r2SCAN meta-GGA predicts that ilmenite-type CuVO$_3$ (R$\bar{3}$, #148) has a unit-cell volume (hexagonal axes, 30 atoms) of 295.8 Å³. r2SCAN+rVV10 predicts that ZnGa$_2$As$_2$ (Pmm2, #25) has a cell volume V (20 atoms) of 422.2 Å³. GGA-PBEsol predicts that NbV$_2$B$_6$ (R$\bar{3}$m, #166) has a conventional cell volume (hexagonal axes) of 221.9 Å³ and a number of atoms in the cell of 27. GGA-PBEsol predicts that In$_2$SbAs (P3m1, #156) has a volume of the conventional unit cell of 125.4 Å³, a number of atoms in the cell of 4 and a volume per atom of 31.35 Å³. GGA-PBEsol gives IrAl2 (Fm-3m) a unit-cell volume of 200.5 Å³ and a number of atoms in the cell of 12. r2SCAN+rVV10 gives KAgCeCl6 (P-31c) a cell volume of 543.8 Å³ and a number of formula units Z of 2. rev-vdW-DF2 gives TiFeCl$_6$ (R3, #146) a unit cell volume (hexagonal axes, 24 atoms) of 540.9 Å³ and a volume per atom of 22.54 Å³. PET-MAD-S 1.6 (machine-learned potential) predicts that InGaSbP (P4/nmm, #129) has a unit cell volume of 179.2 Å³, a number of formula units Z of 2 and a volume per atom of 22.40 Å³.